First-principles data

r2SCAN run on Ir2ZnAl (space group Fm-3m) finished: ΔE_f = -0.67 eV atom⁻¹
r2SCAN+rVV10 run on K2 Na1 Sb1 (space group Fm-3m) finished: ΔE_f = -0.43 eV atom⁻¹
r2SCAN run on Be1 Cu2 Mg2 Si1 (space group Cmcm) finished: ΔE_f = -0.17 eV atom⁻¹
r2SCAN run on Gd1 Hf1 Sn1 (space group Pnma) finished: ΔE_f = -0.52 eV atom⁻¹
r2SCAN+rVV10 run on ruthenium diselenide (RuSe2) (space group Pa-3) finished: ΔE_f = -0.55 eV atom⁻¹ [observed: formation enthalpy -175.3 kJ/mol (298.15 K, weighted average of second- and third-law evaluations, selenium vapour pressure)]
LDA run on As1 K1 Sn1 (space group P6_3mc) finished: ΔE_f = -0.42 eV atom⁻¹
PBEsol run on Lu1 Pa1 Pt2 (space group Amm2) finished: ΔE_f = -1.09 eV atom⁻¹
r2SCAN run on hexagonal lithium cadmium borate finished: ΔE_f = -2.15 eV atom⁻¹
r2SCAN run on Ba1 In3 Li1 (space group I-4m2) finished: ΔE_f = -0.51 eV atom⁻¹
r2SCAN run on YZnPO (space group R-3m) finished: ΔE_f = -2.06 eV atom⁻¹
PBE run on La2 Li1 O6 V1 (space group P2_1/c) finished: ΔE_f = -2.92 eV atom⁻¹
PBE+D3(BJ) run on ZnCSe3 (space group R-3c) (remark: doubtful: it includes the strain energy of another functional's geometry) finished: ΔE_f = 0.26 eV atom⁻¹
PBE run on CdMgO2 (space group P3m1) finished: ΔE_f = -1.79 eV atom⁻¹
r2SCAN run on Ca2 Mn1 Pt1 Si1 (space group Cmcm) finished: ΔE_f = -0.70 eV atom⁻¹
r2SCAN run on C4 Hf3 Ta1 (space group Pm-3m) finished: ΔE_f = -1.00 eV atom⁻¹
r2SCANh run on LiInO2 (space group I41/amd) finished: ΔE_f = -1.96 eV atom⁻¹